Calculated properties

DFT-r2SCAN predicts that VNiSi (Pnma) has a rms displacement along one axis at 0 K (V) of 0.040 Å, a rms displacement along one axis at 0 K (Ni) of 0.038 Å and a rms displacement along one axis at 0 K (Si) of 0.044 Å.
DFT-r2SCAN gives Y2ZnS4 (Fd-3m) a rms displacement along one axis at 0 K (Y) of 0.041 Å, a rms displacement along one axis at 0 K (Zn) of 0.048 Å and a rms displacement along one axis at 0 K (S) of 0.052 Å.
DFT-r2SCAN predicts that tetragonal Ni2CaSi2 (I4/mmm) has a rms displacement along one axis at 0 K (Ca) of 0.047 Å, a rms displacement along one axis at 0 K (Ni) of 0.043 Å and a rms displacement along one axis at 0 K (Si) of 0.049 Å.
DFT-r2SCAN gives monoclinic Mg2BaSi2O7 (C2/c) a rms displacement along one axis at 0 K (Ba) of 0.039 Å, a rms displacement along one axis at 0 K (Mg) of 0.052 Å, a rms displacement along one axis at 0 K (Si) of 0.042 Å and a rms displacement along one axis at 0 K (O) of 0.059 Å.